Computed values

crystal & space group & method & result & experiment \\
\hline
Chevrel-phase YMo6S8 & - & r2SCAN meta-GGA & ρ 5.60 g/cm³; energy relative to competing phases -29 meV per atom; E_coh per atom 5.17 eV/atom; density of states at the Fermi energy 0.37 per eV per atom & - \\
Mn2SiB2 & P4/mbm & r2SCAN meta-GGA & ρ 5.99 g/cm³; energy relative to competing phases 93 meV per atom; E_coh per atom 4.98 eV/atom; density of states at the Fermi energy 0.25 per eV per atom & - \\
PtBiSb & P213 & r2SCAN meta-GGA & ρ 11.94 g/cm³; energy relative to competing phases 12 meV per atom; E_coh per atom 3.89 eV/atom; density of states at the Fermi energy 0.18 per eV per atom & - \\
Ti4BN3 & Pm-3m & r2SCAN meta-GGA & ρ 5.14 g/cm³; E_coh per atom 6.54 eV/atom; density of states at the Fermi energy 0.334 per eV per atom & - \\
Ti3P & P42/n & r2SCAN meta-GGA & ρ 4.72 g/cm³; energy relative to competing phases -53 meV per atom; E_coh per atom 5.29 eV/atom; density of states at the Fermi energy 0.61 per eV per atom & density = 4.64 g/cm³ (X-ray) \\
YThHfN3 & P3m1 & r2SCAN meta-GGA & ρ 10.53 g/cm³; energy relative to competing phases 49 meV per atom; E_coh per atom 6.98 eV/atom; density of states at the Fermi energy 0.22 per eV per atom & - \\
PdPt3P2Te6 & C2/m & r2SCAN meta-GGA & ρ 8.890 g/cm³; nearest-neighbor distance averaged over all atoms 2.590 Å; a-axis lattice constant 13.78 Å; b-axis lattice constant 7.899 Å; unit cell dimension c 5.214 Å; conventional-cell β 90.31 deg & - \\
SrAl3B & Cmmm & r2SCAN meta-GGA & ρ 3.04 g/cm³; energy relative to competing phases 34 meV per atom; E_coh per atom 4.04 eV/atom; density of states at the Fermi energy 0.25 per eV per atom & - \\